{"formula": "LaCl3", "sg": "Fm-3m, no. 225", "xc": "DFT (PBEsol)", "volume of the conventional unit cell [Å³]": 342.6, "number of atoms in the cell": 16}
{"formula": "chlorargyrite (AgCl)", "xc": "PET-MAD-S 1.6+D3(BJ) (machine-learned potential)", "cell volume V [Å³]": 167.2, "number of formula units Z": 4}
{"formula": "Sc4BiTeSeS", "sg": "P2/m, no. 10", "xc": "DFT (PBEsol)", "volume of the unit cell (Z = 1) [Å³]": 172.6}
{"formula": "Zr4O", "sg": "Cmce, no. 64", "xc": "r2SCAN meta-GGA", "cell volume [Å³]": 383.8, "number of atoms in the cell": 20}
{"formula": "Ga4N3As", "sg": "P3m1, no. 156", "xc": "r2SCAN meta-GGA", "unit cell volume [Å³]": 110.3, "number of atoms in the cell": 8}
{"formula": "Li2WO4(IV)", "xc": "r2SCAN meta-GGA", "unit cell volume (Z = 4) [Å³]": 287.6}
{"formula": "ZnMn2Ti2O8", "sg": "Cmce", "xc": "PBE+U", "cell volume V [Å³]": 613.1, "number of atoms in the cell": 52}
{"formula": "Zn4BeS5", "sg": "I-4m2", "xc": "r2SCAN meta-GGA", "unit cell volume [Å³]": 370.0, "number of formula units Z": 2, "volume per atom [Å³]": 18.50}
{"formula": "Mn2WSi", "sg": "Fm-3m", "xc": "DFT (PBE)", "unit cell volume (16 atoms) [Å³]": 194.2}
{"formula": "Tl2PuBr6", "sg": "P-31m, no. 162", "xc": "r2SCAN+rVV10", "cell volume (Z = 1) [Å³]": 344.7}
{"formula": "Ba2GdNbO6", "sg": "I4/m, no. 87", "xc": "B3LYP", "unit-cell volume (Z = 2) [Å³]": 314.8}
{"formula": "Ba3IrC3N3", "sg": "P63/m, no. 176", "xc": "r2SCAN meta-GGA", "conventional cell volume (Z = 2) [Å³]": 430.7}
{"formula": "WRuAgAl", "sg": "F-43m", "xc": "PET-OMAD-S (machine-learned potential)", "unit cell volume [Å³]": 238.8, "number of atoms in the cell": 16}
{"formula": "TiMoSi2", "sg": "P21/m, no. 11", "xc": "DFT (PBEsol)", "volume of the conventional unit cell [Å³]": 113.3, "number of atoms in the cell": 8}
{"formula": "NbMn", "sg": "R-3m", "xc": "DFT (PBEsol)", "unit cell volume (hexagonal axes) [Å³]": 86.34, "number of formula units Z": 3}
{"formula": "AgSnAsSe3", "sg": "P21/m, no. 11", "xc": "r2SCAN+rVV10", "volume of the conventional unit cell (Z = 2) [Å³]": 288.7, "volume per atom [Å³]": 24.06}
{"formula": "SnGe6Se3S2Te2", "sg": "Imm2, no. 44", "xc": "PET-MAD-S 1.6 (machine-learned potential)", "unit cell volume [Å³]": 693.8, "number of formula units Z": 2, "volume per atom [Å³]": 24.78}
{"formula": "BeZn3S4", "sg": "Fmm2, no. 42", "xc": "HSE06 hybrid DFT", "unit cell volume (32 atoms) [Å³]": 586.7}
{"formula": "Hg2SnGeAs4", "sg": "I-42m, no. 121", "xc": "DFT (PBEsol)", "conventional cell volume [Å³]": 427.1, "number of formula units Z": 2}
{"formula": "Cu2ZnIn2Se5", "sg": "Cm, no. 8", "xc": "DFT (PBEsol)", "unit cell volume [Å³]": 474.8, "number of formula units Z": 2, "volume per atom [Å³]": 23.74}
{"formula": "ReRu", "sg": "P-6m2, no. 187", "xc": "r2SCAN meta-GGA", "unit cell volume [Å³]": 28.14, "number of atoms in the cell": 2, "volume per atom [Å³]": 14.07}
{"formula": "Y2Mg4C3Se", "sg": "P21/m, no. 11", "xc": "r2SCAN meta-GGA", "unit cell volume [Å³]": 763.6, "number of atoms in the cell": 40}
{"formula": "YSc3In2N6", "sg": "Pmmm, no. 47", "xc": "MACE-MPA-0 (machine-learned potential)", "unit-cell volume [Å³]": 150.6, "number of atoms in the cell": 12, "volume per atom [Å³]": 12.55}
{"formula": "AgBaF4", "sg": "I4/mcm, no. 140", "xc": "DFT (PBE)", "unit-cell volume (24 atoms) [Å³]": 442.6}